Simulation summary

With r2SCAN, we obtain for LaCo2PbSi (space group I4mm, no. 107) a lowest optical-branch frequency at the BZ center (negative for an imaginary mode) of 107.6 cm-1.
Calculations on AgTl5 (space group I4/mcm) with r2SCAN yield a lowest optical-branch frequency at the BZ center (negative for an imaginary mode) of 16.75 cm-1.
Calculations on In4As2NP (space group Cm, no. 8) (at 1 GPa) with PET-MAD-S 1.6 (machine-learned potential) yield a lowest optical-branch frequency at the BZ center (negative for an imaginary mode) of 43.12 cm-1.
Calculations on Ca4Ni (space group Pm-3m) with MACE-MPA-0 (machine-learned potential) yield a lowest optical-branch frequency at the BZ center (negative for an imaginary mode) of 58.71 cm-1.
With r2SCAN, we obtain for Ag4S3O3 (space group P1, no. 1) a lowest optical-branch frequency at the BZ center (negative for an imaginary mode) of 79.50 cm-1.
With MACE-MPA-0 (machine-learned potential), we obtain for BaMgS2 (space group Pmmn, no. 59) a lowest optical-branch frequency at the BZ center (negative for an imaginary mode) of 52.69 cm-1.
Calculations on AgCd2InS4 (space group I-42m, no. 121) (biaxially strained by -4.5% in the (001) plane) with PET-OMat-S (machine-learned potential) yield a lowest optical-branch frequency at the BZ center (negative for an imaginary mode) of 38.87 cm-1.
Calculations on ScZn3GaO6 (space group R3m) with MACE-MPA-0 (machine-learned potential) yield a lowest optical-branch frequency at the BZ center (negative for an imaginary mode) of 55.15 cm-1.